Computed values

* LiSiF$_5$ in C2/c: r²SCAN energy above the convex hull 39 meV/atom, cohesive energy E$_c$ 4.86 eV/atom, theoretical density 2.47 g/cm^3
* CdHgKCl$_5$ in C2/c: r²SCAN+rVV10 energy above the convex hull 50 meV/atom, cohesive energy E$_c$ 2.60 eV/atom, theoretical density 3.91 g/cm^3, energy of formation including the spin-orbit interaction -1.401 eV/atom
* HfFeCoGa in F-43m: r²SCAN energy above the convex hull 143 meV/atom, cohesive energy E$_c$ 4.92 eV/atom, theoretical density 10.91 g/cm^3, energy of formation including the spin-orbit interaction -0.274 eV/atom
* Bi2O2ICl in P4mm: r²SCAN+rVV10 energy above the convex hull 12 meV/atom, cohesive energy E$_c$ 3.55 eV/atom, theoretical density 7.86 g/cm^3, energy of formation including the spin-orbit interaction -1.132 eV/atom
* InTlGe$_2$Cl$_8$ in P$\bar{1}$: r²SCAN+rVV10 energy above the convex hull 64 meV/atom, cohesive energy E$_c$ 3.09 eV/atom, theoretical density 3.81 g/cm^3, energy of formation including the spin-orbit interaction -1.105 eV/atom
* Al$_2$AgLiSe$_4$ in I$\bar{4}$: r²SCAN energy above the convex hull 0.0 meV/atom, cohesive energy E$_c$ 3.72 eV/atom, theoretical density 4.21 g/cm^3
* SrAs2O4 in C2: r²SCAN+rVV10 energy above the convex hull 13 meV/atom, cohesive energy E$_c$ 4.78 eV/atom, theoretical density 4.08 g/cm^3
* BiLaSe$_3$ in Cmcm: r²SCAN+rVV10 energy above the convex hull 28 meV/atom, cohesive energy E$_c$ 4.35 eV/atom, theoretical density 6.85 g/cm^3, energy of formation including the spin-orbit interaction -1.310 eV/atom
* Y$_4$Te$_3$Se$_2$S$_2$ in C2/m: r²SCAN+rVV10 energy above the convex hull 13 meV/atom, cohesive energy E$_c$ 5.22 eV/atom, theoretical density 5.08 g/cm^3, energy of formation including the spin-orbit interaction -1.904 eV/atom
* NiSi$_{64}$ in P$\bar{4}$3m: r²SCAN energy above the convex hull 30 meV/atom, cohesive energy E$_c$ 4.65 eV/atom, theoretical density 2.39 g/cm^3
* Cd$_2$AgNaCl$_6$ in C2/c: r²SCAN+rVV10 energy above the convex hull 70 meV/atom, cohesive energy E$_c$ 2.84 eV/atom, theoretical density 3.66 g/cm^3
* Ag$_3$PS$_3$ in C2/c: r²SCAN energy above the convex hull 31 meV/atom, cohesive energy E$_c$ 3.18 eV/atom, theoretical density 5.05 g/cm^3